Calculated properties

compound, symmetry, system, method, remark, result, experiment
tetragonal SrLaRh2N2, P-4m2, -, r²SCAN, -, unscreened free-electron (Drude) plasma energy 4.69 eV; unscreened plasma energy (minimum over polarisation directions) 1.00 eV; lowest plasmon excitation energy 12.16 eV; solar absorptivity of the opaque material 47 %; luminous transmittance of a 10 nm thick film 36 %; spectral extent of optical hyperbolicity 0.25 eV, -
orthorhombic HfPd2Ga2, Pmmn, -, r²SCAN, -, reflectance at 450 nm 44 %; reflectance at 550 nm 53 %; reflectance at 633 nm 53 %; reflectance at 650 nm 53 %, -
orthorhombic CoMoIrRh, Pmmm, -, HSE, -, electronic density of states near the Fermi level (within about 0.2 eV) 0.707 states/eV per atom; ⟨vF⟩ 3.952 10⁵ m/s; shear modulus (VRH average) 169.1 GPa; VRH-averaged elastic modulus E 432.4 GPa; Poisson's ratio from the Hill-averaged bulk and shear moduli 0.279; polycrystalline longitudinal sound velocity 6.219 km/s, -
W3MoS4O4, Pm, "-3% uniaxial strain along [100], other dimensions held", rVV10, -, strain energy 14.56 meV per atom; uniaxial tensile stress (negative in compression) -10.63 GPa, -
ZrTaRu2, P4/mmm, -, PBEsol+DMFT, -, maximum long-time d-shell magnetic moment in the paramagnetic phase 0.118 μB; maximum instantaneous local moment of a d shell 1.490 μB; m*/m_band 1.113, -
trigonal KYCoCl6, P312, -, GGA-PBEsol, -, shear modulus (VRH average) 7.31 GPa; VRH-averaged elastic modulus E 19.31 GPa; C11 37.71 GPa; C12 17.79 GPa; C13 13.07 GPa; C33 16.89 GPa, -
cubic NbNi2, Fd-3m, -, MACE-MPA-0 (machine-learned potential), -, lowest Γ-point phonon frequency excluding acoustic modes (imaginary reported as negative) 69.27 1/cm, -
orthorhombic Y3Ga2Sn3, Cmcm, -, r²SCAN, -, optical absorption per unit volume of a small spherical particle in water between 400 and 700 nm 12 μm²/μm³; optical absorption per unit volume of a small spherical particle in water between 700 and 1350 nm 4.0 μm²/μm³, -
CsAuCl4, C2/c, "(111) surface, ending in Cl over Cl, Cl, Cl and Cs, from the bulk band edges", HSE, -, E_vac − E_CBM 5.07 eV, -
hexagonal Li2BaPt3 (0001) surface, P6/mmm, -, r²SCAN, -, electron work function 2.08 eV, -
tetragonal BeZn4S5, I-4m2, +1.2% biaxial strain in the (001) plane, HISS, -, computed energy gap 4.30 eV, -
hexagonal TlMo3Te3, P63/m, -, r2SCAN+rVV10, -, calculated density 8.04 g/cm^3; decomposition energy (negative if stable) -84 meV per atom; atomization energy per atom 4.32 eV/atom, -
cubic BaSrAuZn, F-43m, -, r²SCAN, -, "CIELAB lightness L* 80; CIE 1976 a* coordinate -4; CIELAB b* (+ yellow, − blue) 12; CIELAB chroma C* 13", -
PdCuSn, I4mm, -, r²SCAN, -, unscreened free-electron (Drude) plasma energy 7.12 eV; unscreened plasma energy (minimum over polarisation directions) 7.02 eV; lowest plasmon excitation energy 15.72 eV; LSPR quality factor −ε′/ε″ (λ = 633 nm) 1.1; solar absorptivity of the opaque material 31 %; luminous transmittance of a 10 nm thick film 39 %, -
tetragonal Ti2NbBi, P42/mmc, -, r²SCAN, -, shear modulus of elasticity 32 GPa; tensile modulus 89 GPa, -
face-centered cubic iridium, -, -, vdW-DF3-opt2, -, cell parameter a 3.853 Å, a = 3.831 Å (fcc)
tetragonal Pt2AuZn3, P4/mmm, -, r²SCAN, "metallic, and in good metals electrons carry most of the heat", "Wiedemann–Franz estimate of the electron thermal conductivity in PBEsol at 300 K 110 W m⁻¹ K⁻¹; Pugh ratio (K/G) 3.49; longitudinal sound velocity 3.97 km/s; transverse acoustic velocity 1.81 km/s; mean sound velocity vm 2.04 km/s; TD 248 K; κph,min 0.70 W m⁻¹ K⁻¹", -
Fe6CoGe, R3m, -, r²SCAN, -, calculated density 8.26 g/cm^3; decomposition energy (negative if stable) 25 meV per atom; atomization energy per atom 4.65 eV/atom; N(EF) 0.57 per eV per atom, -
rhombohedral SnTa(PO4)3, R3c, -, r2SCAN shifted to the HSE06 gap, -, direct absorption onset at α = 1 μm⁻¹ 5.67 eV; computed absorption edge offset above Eg 0.11 eV; direct absorption onset at α = 10 μm⁻¹ 5.98 eV; α at 589 nm (direct transitions only) 0.00 per μm; limiting efficiency of a 0.5-micrometre-thick solar cell based on the direct absorption spectrum 0.0 %, -
monoclinic Sn2SiSe4, P21/c, -, r2SCAN+rVV10, -, E_above_hull 4 meV per atom; atomization energy per atom 3.71 eV/atom; calculated density 4.89 g/cm^3; formation energy E_f calculated with spin–orbit coupling (SOC) -0.478 eV/atom, -
monoclinic Zr3O3N2, Cm, "substitutional vanadium impurity at the Zr site, site 2a at 0.67 0 0.19, in the growth that favours it most", r2SCAN with HSE06 band edges, further charges may be stable, charge-state 0 formation energy (EF at the VB maximum) 2.39 eV; charge-state -1 formation energy (EF at the VB maximum) 4.68 eV; charge-state -2 formation energy (EF at the VB maximum) 8.12 eV, -
hexagonal ScCuSi, P-62m, "neutral Cu vacancy defect, Cu-rich", r²SCAN, -, defect formation energy without geometry optimisation 1.83 eV; ΔM_net 0.0 μB, -
CaMgSi, Pnma, -, r2SCAN + spin-orbit coupling, "The undoped crystal's own electrons and holes change the coefficient by 10 μV/K or more up to 10¹⁸ per cm³ at 300 K, up to 10¹⁹ at 600 K and up to 10²⁰ at 900 K, and the second set's often at heavier doping and lower temperature too. Those values, of which some even have their sign reversed, hang on the gap, and on giving electrons and holes the same relaxation time. r2SCAN usually makes a gap too narrow. HSE06 gives these bands a gap of 0.29 eV", intrinsic conductivity normalised by the relaxation time τ at 300 K 0.12 ×10¹⁸ per Ω m s; intrinsic conductivity normalised by the relaxation time τ at 600 K 1.4 ×10¹⁸ per Ω m s; intrinsic conductivity normalised by the relaxation time τ at 900 K 4.1 ×10¹⁸ per Ω m s, -
rhombohedral K2ZrI6, R-3, -, r2SCAN+rVV10, -, shortest Zr–I bond length 2.87 Å; shortest K–I bond length 3.50 Å, -